{"formula": "MnFe6Ge6", "sg": "Immm", "xc": "DFT-r2SCAN", "Fe–Ge nearest-neighbor distance [Å]": 2.47, "shortest Ge–Ge distance [Å]": 2.59, "Mn–Ge nearest-neighbor distance [Å]": 2.76}
{"formula": "Tl3IBrF", "sg": "P2_1/m", "xc": "r2SCAN+rVV10", "Tl–F nearest-neighbor distance [Å]": 2.48, "Tl–Br nearest-neighbor distance [Å]": 3.10, "Tl–I nearest-neighbor distance [Å]": 3.47}
{"formula": "PtHf2", "sg": "I4/mmm", "xc": "DFT-r2SCAN", "Hf–Pt nearest-neighbor distance [Å]": 2.87}
{"formula": "L12 Al3Ho", "xc": "DFT-r2SCAN", "Ho–Al nearest-neighbor distance [Å]": 2.98}
{"formula": "La4GeP2", "sg": "Cmcm", "xc": "r2SCAN+rVV10", "La–P nearest-neighbor distance [Å]": 2.88, "La–Ge nearest-neighbor distance [Å]": 3.05}
{"formula": "trirutile cobalt(II) tantalate", "xc": "r2SCAN+U", "Ta–O nearest-neighbor distance [Å]": 1.97, "Co–O nearest-neighbor distance [Å]": 2.09}
{"formula": "CsGe", "sg": "I4_1/acd", "xc": "DFT-r2SCAN", "shortest Ge–Ge distance [Å]": 2.57, "Cs–Ge nearest-neighbor distance [Å]": 3.80}
{"formula": "AlGaLi2Te4", "sg": "I-4", "xc": "r2SCAN+rVV10", "Al–Te nearest-neighbor distance [Å]": 2.62, "Ga–Te nearest-neighbor distance [Å]": 2.62, "Li–Te nearest-neighbor distance [Å]": 2.74}